r2SCAN, on the structure from HSEsol predicts that tetragonal ZnBe2Pt2S5 (I-4m2, no. 119) has an ε∞ (r2SCAN) of 7.56.